Crystal	Symmetry	Case	Functional	Remark	Result	lab value
orthorhombic Mn$_{2}$Al$_{5}$Ga	Pnnm, no. 58	-	PBEsol+DMFT	-	electronic heat capacity coefficient γ 30.616 mJ/(mol K²)	-
tetragonal YRh$_{4}$P$_{2}$	P4$_{2}$/mnm, no. 136	-	r²SCAN	-	energy above hull 58 meV/atom; cohesive energy 5.65 eV/atom; states at Fermi level 0.60 per eV per atom; unenhanced Sommerfeld coefficient 9.87 mJ/(mol K²); density 8.90 g/cm³	-
monoclinic VFeMo$_{6}$B$_{8}$	Cm, no. 8	-	PBEsol+DMFT	-	electronic heat capacity coefficient γ 36.35 mJ/(mol K²)	-
amorphous Ti$_{0.89}$Nb$_{0.11}$O$_{x}$	-	-	r2SCAN+rVV10	a learned potential made the glass	vibrational entropy at 300 K 2.10 k_B per atom; zero-point energy 74.1 meV/atom	-
tetragonal Ca$_{2}$ScPd$_{9}$	P4/mmm, no. 123	-	r²SCAN	-	energy above hull 33 meV/atom; cohesive energy 4.40 eV/atom; states at Fermi level 0.67 per eV per atom; unenhanced Sommerfeld coefficient 19.1 mJ/(mol K²); density 9.01 g/cm³	-
ZnCr2Te4	Fd-3m	-	r2SCAN+rVV10	-	isochoric heat capacity (50 K) 62.3 J/(mol K); isochoric heat capacity (100 K) 121.1 J/(mol K); isochoric heat capacity (200 K) 157.5 J/(mol K); isochoric heat capacity (298 K) 166.6 J/(mol K); isochoric heat capacity (600 K) 172.2 J/(mol K); isochoric heat capacity (1000 K) 173.6 J/(mol K)	-
trigonal Ir$_{2}$Rh(0001) surface	P$\bar{3}$m1, no. 164	6.6 Å film	PBEsol+DMFT	-	electronic heat capacity coefficient γ 13.011 mJ/(mol K²)	-
Fe3Sn	P63/mmc	-	PBEsol+DMFT	-	electronic heat capacity coefficient γ 142.80 mJ/(mol K²)	-
Nb2Pt2S6TeSe	Cm	-	PBEsol+DMFT	-	electronic heat capacity coefficient γ 10.69 mJ/(mol K²)	-
monoclinic La$_{2}$YScSe$_{6}$	P2$_{1}$/c, no. 14	-	r2SCAN+rVV10	-	vibrational entropy (50 K) 56 J/(mol K); vibrational entropy (100 K) 154 J/(mol K); vibrational entropy (200 K) 298 J/(mol K); vibrational entropy (298 K) 392 J/(mol K); vibrational entropy (600 K) 562 J/(mol K); vibrational entropy (1000 K) 689 J/(mol K)	-
Sr2Ru4Ge2AsP	Amm2	-	PBEsol+DMFT	-	electronic heat capacity coefficient γ 10.57 mJ/(mol K²)	-
amorphous Zn42Zr30In28 oxide	-	-	r2SCAN+rVV10	a learned potential made the glass	vibrational entropy at 300 K 2.62 k_B per atom; zero-point energy 61.3 meV/atom	-
orthorhombic niobium carbide (NbC)	Cmcm, no. 63	on the lattice of NbB	PBEsol+DMFT	-	electronic heat capacity coefficient γ 2.706 mJ/(mol K²)	unstrained NbC (Fm-3m): Sommerfeld coefficient 2.84 mJ/(mol K²) (nearly stoichiometric composition)
In2Te5	I4/m	-	r2SCAN+rVV10	-	vibrational entropy (50 K) 69.3 J/(mol K); vibrational entropy (100 K) 153.3 J/(mol K); vibrational entropy (200 K) 262.5 J/(mol K); vibrational entropy (298 K) 329.7 J/(mol K); vibrational entropy (600 K) 450.1 J/(mol K); vibrational entropy (1000 K) 539.0 J/(mol K)	-
amorphous Zr$_{0.67}$W$_{0.28}$Al$_{0.05}$	-	-	r²SCAN	a learned potential made the glass; some cells are partly ordered	states at Fermi level 0.97 per eV per atom; bare Sommerfeld coefficient 2.8 ×10⁻⁴ k_B/K per atom	-
beta-Sr$_{2}$GeN$_{2}$	-	-	r²SCAN	-	energy above hull 7 meV/atom; cohesive energy 4.22 eV/atom; states at Fermi level 0.05 per eV per atom; unenhanced Sommerfeld coefficient 0.55 mJ/(mol K²); density 4.87 g/cm³	-
orthorhombic SrNiIrAl$_{5}$	Imm2, no. 44	-	r²SCAN	-	energy above hull 35 meV/atom; cohesive energy 4.57 eV/atom; states at Fermi level 0.39 per eV per atom; unenhanced Sommerfeld coefficient 7.36 mJ/(mol K²); density 5.39 g/cm³; formation energy with spin-orbit coupling -0.620 eV/atom	-
triclinic Pr$_{7}$C$_{3}$I$_{10}$	P$\bar{1}$, no. 2	-	r2SCAN+rVV10	4f levels left out	energy above hull 0.0 meV/atom; states at Fermi level 0.21 per eV per atom; unenhanced Sommerfeld coefficient 10.0 mJ/(mol K²); density 5.62 g/cm³; formation energy with spin-orbit coupling -1.362 eV/atom	-
orthorhombic LaSc	Cmcm, no. 63	-	r²SCAN	-	energy above hull 70 meV/atom; cohesive energy 3.91 eV/atom; states at Fermi level 0.56 per eV per atom; unenhanced Sommerfeld coefficient 2.66 mJ/(mol K²); density 4.79 g/cm³	-
rhombohedral RbSmS$_{2}$	R$\bar{3}$m, no. 166	-	r2SCAN+rVV10	-	vibrational entropy (50 K) 18.8 J/(mol K); vibrational entropy (100 K) 53.6 J/(mol K); vibrational entropy (200 K) 108.0 J/(mol K); vibrational entropy (298 K) 144.8 J/(mol K); vibrational entropy (600 K) 212.4 J/(mol K); vibrational entropy (1000 K) 262.8 J/(mol K)	-
β-Nb2C	P-31m	-	r²SCAN	-	energy above hull 21 meV/atom; cohesive energy 7.40 eV/atom; states at Fermi level 0.37 per eV per atom; unenhanced Sommerfeld coefficient 2.58 mJ/(mol K²); density 7.80 g/cm³	Nb2C (hexagonal): density 7.8 g/cm³ (298 K); Nb2C (hexagonal, P63/mmc): cohesive energy 8.1 eV per atom (atomization energy from thermochemical data at 298 K); Nb2C (orthorhombic): Sommerfeld coefficient 0.84 mJ/(mol K²) (low-temperature specific heat)
orthorhombic Co$_{6}$PdNi	Pmm2, no. 25	-	PBEsol+DMFT	-	electronic heat capacity coefficient γ 132.40 mJ/(mol K²)	-
CoLa2C2	I4/mmm	-	PBEsol+DMFT	-	electronic heat capacity coefficient γ 37.620 mJ/(mol K²)	-
Li4AlRhO6	C2	-	r²SCAN	-	energy above hull 11 meV/atom; cohesive energy 4.75 eV/atom; states at Fermi level 0.19 per eV per atom; unenhanced Sommerfeld coefficient 5.3 mJ/(mol K²); density 4.14 g/cm³	-